Q: What does DFT-PBEsol give for BeLi<sub>2</sub>Si (F-43m, no. 216)?
A: The unit-cell volume (16 atoms) is 185.2 Å³.

Q: What does DFT-PBEsol give for AlMn<sub>2</sub>Si (I4/mmm, no. 139)?
A: The unit-cell volume (8 atoms) is 94.87 Å³.

Task: estimate the DFT (r2SCAN) result for SnMgCa (F-43m, no. 216).
Answer: unit-cell volume 363.0 Å³, number of formula units Z 4 and volume per atom 30.25 Å³

Task: estimate the DFT (LDA) result for Nb10C7 (C2/m).
Answer: unit-cell volume (Z = 2) 425.7 Å³

Q: What does hybrid DFT (HSE06) give for Zn<sub>4</sub>Au<sub>4</sub>AgMgBa<sub>2</sub> (C2/m, no. 12)?
A: The unit-cell volume is 547.2 Å³ and the number of atoms in the cell is 24.

Q: What does DFT (r2SCAN) give for ordered Cs<sub>0.75</sub>Rb<sub>0.25</sub>Au (Pmmm, no. 47)?
A: The unit-cell volume (8 atoms) is 303.4 Å³.

Task: estimate the LAK result for PbH<sub>2</sub> (P4<sub>1</sub>2<sub>1</sub>2, no. 92).
Answer: unit-cell volume 226.1 Å³, number of formula units Z 4 and volume per atom 18.84 Å³

Q: What does r2SCAN+U give for NaFeSO<sub>4</sub>F (C2/c, no. 15)?
A: The unit-cell volume is 383.0 Å³ and the number of atoms in the cell is 32.

Q: What does MACE-MPA-0 (machine-learned potential) give for Fe5PtPdNi (Immm)?
A: The unit-cell volume (Z = 4) is 413.7 Å³.

Q: What does DFT (r2SCAN) give for CrZnSi<sub>4</sub>O<sub>10</sub> (P4/ncc, no. 130)?
A: The unit-cell volume (Z = 4) is 768.9 Å³.

Task: estimate the r2SCAN+rVV10 result for Pd<sub>6</sub>S (P-31c, no. 163).
Answer: unit-cell volume (14 atoms) 211.3 Å³

Task: estimate the DFT-PBEsol result for Hg5Zn2S7 (I-4m2).
Answer: unit-cell volume (28 atoms) 656.3 Å³